Computed values

LaGaF₆ (space group R-3) by AM05 (remark: doubtful: the cell's symmetry or starting geometry may have kept it from a lower structure) -> volume of the conventional unit cell (hexagonal axes, 24 atoms) 448.6 Å³
SiGe7 (space group P-43m) by GFN1-xTB (tight binding) -> volume of the conventional unit cell 192.1 Å³, number of formula units Z 1
AgBiO₂ (space group C2/c) by DFT-HSE06 -> volume of the conventional unit cell (16 atoms) 363.8 Å³, volume per atom 22.74 Å³
ZnY₂GeO₆ (space group R-3) by BLYP -> volume of the conventional unit cell (hexagonal axes) 368.3 Å³, number of atoms in the cell 30, volume per atom 12.28 Å³